DFT results

Q: What does PET-OMat-S (machine-learned potential) give for In6AlP4As3 in R3m?
A: The lowest optical phonon at the zone centre (negative if imaginary) is 27.68 cm⁻¹.